DFT results

ScCuLiF6 [#102] by r2SCAN shifted to the HSE06 gap => photon energy hν at the 1 per micron onset of direct absorption 4.55 eV, computed absorption onset relative to the band gap 0.02 eV, photon energy hν at the 10 per micron onset of direct absorption 6.33 eV, optical absorption coefficient for vertical transitions at a wavelength of 589 nm 0.00 per μm, ideal solar cell efficiency for a 0.5 μm thick absorber with direct absorption only 0.0 %
PuO2H2Br [#11] by r2SCAN shifted to the HSE06 gap => photon energy hν at the 1 per micron onset of direct absorption 3.43 eV, computed absorption onset relative to the band gap 0.15 eV, photon energy hν at the 10 per micron onset of direct absorption 5.93 eV, optical absorption coefficient for vertical transitions at a wavelength of 589 nm 0.00 per μm, ideal solar cell efficiency for a 0.5 μm thick absorber with direct absorption only 1.6 %
ordered FrI0.5Cl0.5 [#166] by r2SCAN shifted to the HSE06 gap + spin-orbit coupling => photon energy hν at the 1 per micron onset of direct absorption 4.42 eV, computed absorption onset relative to the band gap 0.13 eV, photon energy hν at the 10 per micron onset of direct absorption 5.44 eV, optical absorption coefficient for vertical transitions at a wavelength of 589 nm 0.00 per μm, ideal solar cell efficiency for a 0.5 μm thick absorber with direct absorption only 0.0 %
Zn2LaCsCl8 [#148] by r2SCAN+rVV10 shifted to the HSE06 gap => photon energy hν at the 1 per micron onset of direct absorption 5.41 eV, computed absorption onset relative to the band gap 0.15 eV, photon energy hν at the 10 per micron onset of direct absorption 6.44 eV, optical absorption coefficient for vertical transitions at a wavelength of 589 nm 0.00 per μm, ideal solar cell efficiency for a 0.5 μm thick absorber with direct absorption only 0.0 %